Simulation summary

AuLa$_{2}$NRu in P4/mmm, #123 was studied in r²SCAN, where its mean La Bader volume equals 21.3 Å^3, its mean Ru Bader volume equals 22.4 Å^3, its mean Au Bader volume equals 30.2 Å^3 and its mean N Bader volume equals 11.4 Å^3.
Within r2SCAN + spin-orbit coupling, Co$_{5}$Sc$_{2}$Si$_{2}$Ti in P4/mbm, #127 is found to have a spin magnetisation of 0.26 T.
Within r2SCAN+DMFT at 600 K with a fixed double counting, paramagnetic, Ge$_{2}$Ru$_{3}$V in P-3m1, #164 (double counting: fixed, bands: r2scan, kelvin: 600) is found to have a DMFT spectral gap in the paramagnetic state of 0.0 eV, a max. long-lived local moment m$_{z}$ (DMFT, PM phase) of 0.77 μ_B and a maximum DMFT instantaneous local moment √⟨m_z²⟩ of 1.87 μ_B.
Within r²SCAN, NaPS$_{2}$ in Cc, #9 is found to have a CBM effective mass of 0.88 m_0.
Within r²SCAN, O$_{6}$PbRb$_{2}$Se$_{2}$ in R-3m, #166 is found to have a per-atom electron population of the occupied Se(4p) states of 2.2, a VBM-referenced center of mass of the occupied Se 4p partial DOS of -5.01 eV, a per-atom electron population of the occupied O(2p) states of 4.9 and a VBM-referenced center of mass of the occupied O 2p partial DOS of -2.79 eV.
Within r²SCAN, BaPd in P6$_{3}$/mmc, #194 (remark: metallic, and in good metals electrons carry most of the heat) is found to have a B/G of 2.76, a longitudinal speed of sound of 3.05 km/s, a transverse speed of sound of 1.51 km/s, an average sound velocity of 1.69 km/s, a T$_{D}$ of 160 K and a glass limit of κ$_{lat}$ of 0.34 W/m-K.
In$_{2}$O$_{3}$ in Ima2, #46 was studied in HSE06, where its calculated bandgap equals 1.87 eV. When In2O3 (bixbyite, Ia-3) is measured, the optical gap is 3.71 eV.
YAl4N5 in P21 was studied in r²SCAN, where its calculated bandgap equals 1.40 eV.
Within MACE-MPA-0 (machine-learned potential), AuCoSn$_{4}$ in P4/mmm, #123 is found to have an elastic constant C$_{44}$ of 14.45 GPa, a Poisson's ratio (Voigt–Reuss–Hill average) of 0.370, a polycrystalline longitudinal sound velocity of 3.491 km/s, a v$_{t}$ (polycrystal) of 1.587 km/s and a θ$_{D}$ from the mean sound velocity of 187.4 K.
Cu$_{2}$SSe$_{3}$SiZn in Cm, #8 was studied in r²SCAN, where its elastic constant C$_{11}$ equals 124 GPa, its elastic constant C$_{12}$ equals 38.3 GPa, its elastic constant C$_{13}$ equals 61.6 GPa, its elastic constant C$_{22}$ equals 131 GPa, its elastic constant C$_{23}$ equals 61.5 GPa and its elastic constant C$_{33}$ equals 103 GPa.
Within HSEsol, the (100) surface of CuLi$_{5}$O$_{4}$ in C2/m, #12 (8.9 Å film) is found to have a calculated E$_{g}$ (direct) of 2.408 eV.
C$_{18}$H$_{24}$N$_{6}$O$_{6}$S$_{2}$ in P-1, #2 was studied in r2SCAN+rVV10, where its n-type DOS effective mass equals 6.7 m_0, its 300 K effective density of conduction-band states N$_{C}$ equals 4.4e+20 cm^-3, its gap to the next-higher conduction band equals 0.71 eV, its hole effective mass m$_{h}$* equals 3.8 m_0, its density of states effective mass of holes equals 3.8 m_0 and its hole effective density of states (Nv) at room temperature equals 1.9e+20 cm^-3.
NbO$_{4}$V in P2$_{1}$/c, #14 was studied in r2SCAN+U, where its CBM effective mass equals 3.80 m_0.
Within r2SCAN+rVV10, TiAl$_{3}$(001) grown on CaGe$_{2}$O$_{5}$(010) (remark: this method failed a lab check: work of separation) is found to have a work per unit area to separate the interface into two free surfaces of 1.70 J/m².
Within r2SCAN+rVV10, AgIn4AlTe8 in P-42m (at 300 K) is found to have a phonon frequency below which 50% of the heat is carried for a grain size of 100 nm of 30 1/cm and a phonon frequency below which 90% of the heat is carried for a grain size of 100 nm of 57 1/cm.
Zn2Hf2GeO8 in C2/m was studied in r²SCAN, where its CBM effective mass equals 0.40 m_0.
C$_{2}$Ta in P6/mmm, #191 was studied in RPA@r2SCAN, where its E$_{form}$ equals 1.34 eV/atom.
Within vdW-DF3-opt2, beta-AgI in P6$_{3}$mc, #186 is found to have a unit-cell parameter a of 4.611 angstrom and a unit-cell parameter c of 7.554 angstrom. When it is measured, a = 4.58, c = 7.49 Å (hexagonal, X-ray diffraction).
AgO$_{3}$Te in P2$_{1}$/m, #11 was studied in r²SCAN, where its bulk modulus equals 82 GPa.
TiIrSi in Pnma (+1% uniaxial strain along [001], other dimensions held) was studied in PBEsol, where its electronic DOS in a window of about ±0.4 eV centered on the Fermi energy equals 0.652 states/eV per atom, its energy relative to the unstrained structure equals 1.733 meV atom⁻¹ and its axial stress under uniaxial loading (tensile positive) equals 4.058 GPa.
Within HSE06 + spin-orbit coupling, electrons in BaAs2O6 in P-31m is found to have a Seebeck coefficient at room temperature and a carrier concentration of 1e+18 cm⁻³ of -395 μV K⁻¹, a Seebeck coefficient at room temperature and a carrier concentration of 1e+19 cm⁻³ of -205 μV K⁻¹ and a Seebeck coefficient at room temperature and a carrier concentration of 1e+20 cm⁻³ of -65 μV K⁻¹.
Ge$_{2}$MgO$_{3}$ in Pnma, #62 was studied in AMSET without the carriers' screening of phonons (r2SCAN's bands fitted to HSE06's, with spin-orbit coupling), where its fraction of hole scattering due to polar phonons in the pure crystal at 600 K equals 97 %, its AMSET-predicted p-type electrical conductivity at a carrier density of 10¹⁹ cm⁻³ and T = 600 K equals 4 S/cm and its AMSET carrier mobility at a p-type doping level of 10¹⁹ cm⁻³ and T = 600 K equals 3 cm²/Vs.
a-Ta$_{0.68}$Hf$_{0.32}$O$_{2.34}$ was studied in r2SCAN+rVV10 (remark: a learned potential made the glass), where its average BEC of Hf equals 5.19 e, its average BEC of O equals -2.43 e and its average BEC of Ta equals 5.92 e.
Al$_{2}$BaHfO$_{6}$ in P2$_{1}$/c, #14 (at 2.5 GPa) was studied in r²SCAN, where its volume equals 13.2 A^3/atom.
Am$_{4}$O$_{12}$Zr$_{3}$ in P-1, #2 was studied in r²SCAN, where its CBM effective mass equals 9.20 m_0.
Within HSE06, the B 1s core level of AlB2 in P6/mmm is found to have a binding energy E$_{B}$ (E$_{F}$ = 0) of 188.05 eV.
Within MACE-MPA-0 (machine-learned potential), Ge$_{2}$Ta$_{2}$Y in I4/mmm, #139 is found to have an E$_{form}$ of -0.51 eV/atom.
Within HSE06, Ac$_{2}$MnO$_{2}$Se$_{2}$ in P-4m2, #115 is found to have a calculated bandgap of 3.17 eV.
Within r²SCAN, F$_{12}$Mg$_{3}$SnTl$_{4}$ in Im-3m, #229 is found to have a closest Mg–F contact distance of 1.91 angstrom, a closest Sn–F contact distance of 2.32 angstrom and a closest Tl–F contact distance of 2.99 angstrom.
CdMgSeTe in P4/mmm, #123 (1 + 1 superlattice) was studied in SCAN, where its volume equals 24.5 A^3/atom.
Cd$_{\mathrm{Si}}$ in beta-N$_{4}$Si$_{3}$ in P6$_{3}$/m, #176 was studied in r2SCAN with HSE06 band edges, where its E(−1/−2) - E$_{VBM}$ equals 1.67 eV and its E$_{CBM}$ - E(−1/−2) equals 4.10 eV.
Within r2SCAN+U, Zn3VO5 in P21 is found to have a calculated bandgap of 0.91 eV.